Computed values

We ran r2SCAN+U+rVV10 and HSE06 on MnH6S4O16 (space group P21/c, No. 14) and found that its highest polar LO phonon frequency is 3166 1/cm.
When TaCl4 (space group C2/m, No. 12) is calculated with r2SCAN and r2SCAN+rVV10, the highest polar LO phonon frequency is 409 1/cm.
When LaSbS3 (space group P21/c, No. 14) is calculated with r2SCAN and r2SCAN+rVV10, the highest polar LO phonon frequency is 369 1/cm.
When MgSe2O7 (space group P-1, No. 2) is calculated with r2SCAN, the highest polar LO phonon frequency is 1024 1/cm.
We ran r2SCAN and HSE06 on Sr2AlRuO6 (space group Fm-3m) and found that its highest polar LO phonon frequency is 788 1/cm.
We ran r2SCAN on VMgLiO4 (space group Cmcm, No. 63) and found that its highest polar LO phonon frequency is 985 1/cm.
We ran r2SCAN on PtAsP (space group P213, No. 198) and found that its highest polar LO phonon frequency is 417 1/cm.
When InSe2 (space group C2/m) is calculated with r2SCAN and r2SCAN+rVV10, the highest polar LO phonon frequency is 215 1/cm.
When Mg2Ti3O8 (space group C2/m) is calculated with r2SCAN, the highest polar LO phonon frequency is 773 1/cm.
When beta-CrHgO4 is calculated with r2SCAN, the highest polar LO phonon frequency is 994 1/cm.
When ZrCu4Te4 (space group I-42m, No. 121) is calculated with r2SCAN and r2SCAN+rVV10, the highest polar LO phonon frequency is 257 1/cm.
We ran r2SCAN+U and HSE06 on maricite MnNaPO4 and found that its highest polar LO phonon frequency is 1143 1/cm.